Computed values

| compound | space group | method | result |
|---|---|---|---|
| Ba3GeWO8 | R3m | DFT-r2SCAN | unit-cell volume (hexagonal axes, 39 atoms) 644.3 Å³ |
| Ba2TaSnO6 | P4/mmm | r2SCAN+SOC | cell volume V 145.0 Å³; number of formula units Z 1 |
| Cs2NaNiF6 | Fm-3m | DFT-PBE | volume of the unit cell 680.5 Å³; number of atoms in the cell 40 |
| L12 NbRu3 | Pm-3m | r2SCAN+rVV10 | unit-cell volume 57.78 Å³; number of formula units Z 1 |
| tetragonal Ta3W2V | P4/mmm | SevenNet-0 (machine-learned potential) | conventional cell volume (Z = 1) 99.87 Å³ |
| LiFeP2O7 | C2 | r2SCAN+U | cell volume V 232.3 Å³; number of atoms in the cell 22 |
| hexagonal Y5Si3H | P6_3/mcm | DFT-PBE | volume of the unit cell 388.3 Å³; number of formula units Z 2 |
| cubic BeAl2O4 | Fd-3m | DFT-r2SCAN | conventional cell volume 454.7 Å³; number of formula units Z 8; volume per atom 8.120 Å³ |
| orthorhombic ZrTa3Si4 | Pmm2 | DFT (LDA) | volume of the conventional unit cell 127.2 Å³; number of formula units Z 1 |
| orthorhombic ZnGeP2 | C222 | DFT-r2SCAN | unit cell volume (8 atoms) 158.9 Å³; volume per atom 19.86 Å³ |
| monoclinic Y3Ag2Al | C2/m | DFT-r2SCAN | volume of the conventional unit cell (Z = 2) 286.4 Å³ |
| orthorhombic LuTaO4 | Cmc2_1 | DFT (LDA) | cell volume V 303.6 Å³; number of atoms in the cell 24 |
| rhombohedral NaTbS2 | R-3m | DFT-PBEsol | cell volume (hexagonal axes, Z = 3) 266.8 Å³; volume per atom 22.23 Å³ |
| Cs2K3NaI6 | Cm | DFT-r2SCAN | unit cell volume 1126 Å³; number of atoms in the cell 24 |
| cubic PtAgZn2 | Fm-3m | revTPSS | unit-cell volume 229.1 Å³; number of formula units Z 4 |
| Mg4SiGe | P4/mmm | WC | volume of the unit cell (6 atoms) 129.5 Å³ |